{"formula": "Ca3CrN3", "sg": "P6_3/m", "case": "wavelength: 633, thickness: 10", "xc": "r²SCAN+rVV10", "reflectance at 633 nm [%]": 28, "plasmonic quality −ε1/ε2 at 633 nm": 0.00, "lightness L*": 63, "redness a*": -6, "yellowness b*": 11, "chroma C*": 13}